DFT results

## HgMnGeS3 [Cmcm, #63]
r²SCAN results
energy above hull (E_hull): 134 meV per atom
E_coh per atom: 3.18 eV per atom
Fermi-level density of states: 0.17 per eV per atom
bare electronic specific heat coefficient γ: 2.46 mJ/(mol K²)
crystallographic density Dx: 5.74 g/cm³
formation enthalpy with spin-orbit coupling: -0.436 eV per atom

## amorphous Ta-Al-Ge-O (cation ratio Ta:Al:Ge = 51:26:23)
r²SCAN+rVV10 results
remark: a learned potential made the glass
vibrational entropy (300 K): 2.25 k_B per atom
zero point energy EZP: 77.8 meV per atom

## ZnInGa5 [P4/mmm, #123]
r²SCAN results
energy above hull (E_hull): 109 meV per atom
E_coh per atom: 2.47 eV per atom
Fermi-level density of states: 0.34 per eV per atom
bare electronic specific heat coefficient γ: 5.67 mJ/(mol K²)
crystallographic density Dx: 6.48 g/cm³

## La6MnSb15 [Imm2]
r²SCAN+rVV10 results
energy above hull (E_hull): 2 meV per atom
E_coh per atom: 4.09 eV per atom
Fermi-level density of states: 0.29 per eV per atom
bare electronic specific heat coefficient γ: 15.0 mJ/(mol K²)
crystallographic density Dx: 6.82 g/cm³
formation enthalpy with spin-orbit coupling: -0.876 eV per atom

## Ca3Pd3Sn8 [C2/m, #12]
r²SCAN results
energy above hull (E_hull): 96 meV per atom
E_coh per atom: 3.68 eV per atom
Fermi-level density of states: 0.42 per eV per atom
bare electronic specific heat coefficient γ: 13.9 mJ/(mol K²)
crystallographic density Dx: 6.86 g/cm³
formation enthalpy with spin-orbit coupling: -0.490 eV per atom

## NdIr2B2 [Fddd]
r²SCAN results
heat capacity per unit mass at 300 K: 0.192 J/g·K
electronic contribution to the heat capacity: 1.5 J/(mol K)

## BaNiPdGa [P2/m, #10], 1 + 1 superlattice
PBEsol+DMFT results
electronic specific-heat coefficient γ: 4.980 mJ/(mol K²)

## Mn3Te4 [C2/m, #12]
r²SCAN results
energy above hull (E_hull): 46 meV per atom
E_coh per atom: 3.16 eV per atom
Fermi-level density of states: 0.40 per eV per atom
bare electronic specific heat coefficient γ: 6.58 mJ/(mol K²)
crystallographic density Dx: 6.09 g/cm³
formation enthalpy with spin-orbit coupling: -0.470 eV per atom

## Zr2Te3 [C2/m]
r²SCAN+rVV10 results
energy above hull (E_hull): 33 meV per atom
E_coh per atom: 4.94 eV per atom
Fermi-level density of states: 0.49 per eV per atom
bare electronic specific heat coefficient γ: 5.75 mJ/(mol K²)
crystallographic density Dx: 6.66 g/cm³
formation enthalpy with spin-orbit coupling: -1.039 eV per atom

## Pd2Au3 [Cmcm, #63]
r²SCAN results
energy above hull (E_hull): 12 meV per atom
E_coh per atom: 3.79 eV per atom
Fermi-level density of states: 0.28 per eV per atom
bare electronic specific heat coefficient γ: 3.25 mJ/(mol K²)
crystallographic density Dx: 16.19 g/cm³
formation enthalpy with spin-orbit coupling: -0.103 eV per atom

## Y6Pd2Au [Immm, #71]
r²SCAN results
energy above hull (E_hull): 44 meV per atom
E_coh per atom: 4.65 eV per atom
Fermi-level density of states: 0.91 per eV per atom
bare electronic specific heat coefficient γ: 19.17 mJ/(mol K²)
crystallographic density Dx: 6.73 g/cm³
formation enthalpy with spin-orbit coupling: -0.618 eV per atom

## MnSi2 [I4/mmm, #139]
PBEsol+DMFT results
electronic specific-heat coefficient γ: 30.63 mJ/(mol K²)

## Sr2Pd4Bi3 [Cmce, #64]
r²SCAN results
energy above hull (E_hull): 45 meV per atom
E_coh per atom: 3.59 eV per atom
Fermi-level density of states: 0.33 per eV per atom
bare electronic specific heat coefficient γ: 7.11 mJ/(mol K²)
crystallographic density Dx: 9.53 g/cm³
formation enthalpy with spin-orbit coupling: -0.573 eV per atom

## TiTaInC [P-6m2, #187]
PBEsol+DMFT results
electronic specific-heat coefficient γ: 3.516 mJ/(mol K²)

## Hf4FePd15 [P4/mmm, #123]
r²SCAN results
energy above hull (E_hull): 0.0 meV per atom
E_coh per atom: 5.33 eV per atom
Fermi-level density of states: 0.09 per eV per atom
bare electronic specific heat coefficient γ: 4.2 mJ/(mol K²)
crystallographic density Dx: 12.66 g/cm³
formation enthalpy with spin-orbit coupling: -0.744 eV per atom

## La3Cu2In3 [C2/m]
r²SCAN results
energy above hull (E_hull): 37 meV per atom
E_coh per atom: 3.82 eV per atom
Fermi-level density of states: 0.85 per eV per atom
bare electronic specific heat coefficient γ: 16.00 mJ/(mol K²)
crystallographic density Dx: 7.11 g/cm³

## ZrTa2N [P4/nmm]
r²SCAN results
energy above hull (E_hull): 36 meV per atom
E_coh per atom: 7.54 eV per atom
Fermi-level density of states: 0.62 per eV per atom
bare electronic specific heat coefficient γ: 5.84 mJ/(mol K²)
crystallographic density Dx: 12.59 g/cm³
formation enthalpy with spin-orbit coupling: -0.948 eV per atom

## Ni(O2)2F2 [Pca2_1, #29]
r²SCAN+rVV10 results
constant-volume heat capacity at 50 K: 42.0 J/(mol K)
constant-volume heat capacity at 100 K: 83.3 J/(mol K)
constant-volume heat capacity at 200 K: 123.9 J/(mol K)
constant-volume heat capacity at 298 K: 140.7 J/(mol K)
constant-volume heat capacity at 600 K: 158.9 J/(mol K)
constant-volume heat capacity at 1000 K: 167.3 J/(mol K)

## amorphous antimony-tellurium-sulfur (21 at.% Sb, 18 at.% Te and 61 at.% S)
r²SCAN+rVV10 results
remark: a learned potential made the glass
vibrational entropy (300 K): 4.62 k_B per atom
zero point energy EZP: 31.7 meV per atom

## C16 Zr2Ni
PBEsol+DMFT at 600 K with a fixed double counting results
magnetic-ion contribution to the states at the poorer edge of the DMFT gap (0 if there is no gap or a wide band sets it): 0.00 %
electronic heat capacity coefficient by DMFT: 7.71 mJ/(mol K²)
measured: Sommerfeld coefficient 14.55 mJ/(mol K²) (CuAl2 type)

## Pd6In2SnSb [Pmm2, #25]
PBEsol+DMFT results
electronic specific-heat coefficient γ: 11.42 mJ/(mol K²)

## Ba4SrO5 [I4/m]
r²SCAN results
constant-volume heat capacity at 50 K: 80 J/(mol K)
constant-volume heat capacity at 100 K: 158 J/(mol K)
constant-volume heat capacity at 200 K: 216 J/(mol K)
constant-volume heat capacity at 298 K: 233 J/(mol K)
constant-volume heat capacity at 600 K: 245 J/(mol K)
constant-volume heat capacity at 1000 K: 248 J/(mol K)

## Ba3Bi4O12 [Im-3m, #229]
r²SCAN, harmonic results
r2SCAN ratio of the top to the bottom of the first phonon gap (1 if gapless): 1.09
zero-point vibrational energy (ZPVE) from the r2SCAN meta-GGA: 44.5 meV per atom
vibrational entropy S_vib at 298 K (r2SCAN): 532 J/(mol K)

## MnFe [P-6m2]
GGA-PBEsol results
softest optical mode frequency at q = 0 (negative if unstable): 209.7 cm^-1
direction-averaged CLTE at 300 K: 7.522 ppm/°C
α⊥c(300 K): 5.696 ppm/°C
linear thermal expansion coefficient parallel to the c axis at 300 K: 11.17 ppm/°C
heat-capacity-weighted average of the mode Grüneisen parameters at 300 K: 1.895
Cp (300 K): 46.72 J/(mol K)

## rhombohedral ErOF
r²SCAN results
constant-volume heat capacity at 50 K: 10.5 J/(mol K)
constant-volume heat capacity at 100 K: 28.2 J/(mol K)
constant-volume heat capacity at 200 K: 51.3 J/(mol K)
constant-volume heat capacity at 298 K: 61.5 J/(mol K)
constant-volume heat capacity at 600 K: 71.1 J/(mol K)
constant-volume heat capacity at 1000 K: 73.5 J/(mol K)

## SrZn2As2 [P-3m1, #164]
PET-OMAD-S (machine-learned potential) results
entropy (298.15 K): 188.65 J/(mol K)

## Sc7Bi [Fm-3m, #225]
r²SCAN results
energy above hull (E_hull): 107 meV per atom
E_coh per atom: 3.95 eV per atom
Fermi-level density of states: 1.02 per eV per atom
bare electronic specific heat coefficient γ: 19.12 mJ/(mol K²)
crystallographic density Dx: 4.42 g/cm³
formation enthalpy with spin-orbit coupling: -0.125 eV per atom

## MoAs [P-6m2, #187]
PBEsol+DMFT results
electronic specific-heat coefficient γ: 2.348 mJ/(mol K²)

## La2PdSi [Amm2]
r²SCAN results
energy above hull (E_hull): 25 meV per atom
E_coh per atom: 4.97 eV per atom
Fermi-level density of states: 0.48 per eV per atom
bare electronic specific heat coefficient γ: 4.56 mJ/(mol K²)
crystallographic density Dx: 6.51 g/cm³

## Tl2CuCrSe4 [C2/c, #15]
r²SCAN+rVV10 results
energy above hull (E_hull): 96 meV per atom
E_coh per atom: 3.34 eV per atom
Fermi-level density of states: 0.27 per eV per atom
bare electronic specific heat coefficient γ: 5.12 mJ/(mol K²)
crystallographic density Dx: 6.82 g/cm³
formation enthalpy with spin-orbit coupling: -0.383 eV per atom

## MgPdZn2Ga [Cmcm, #63]
r²SCAN results
energy above hull (E_hull): 32 meV per atom
E_coh per atom: 2.68 eV per atom
Fermi-level density of states: 0.23 per eV per atom
bare electronic specific heat coefficient γ: 2.70 mJ/(mol K²)
crystallographic density Dx: 6.87 g/cm³

## YRuSn2(001) slab [Cmcm, #63], 3.7 Å film
PBEsol+DMFT results
electronic specific-heat coefficient γ: 14.140 mJ/(mol K²)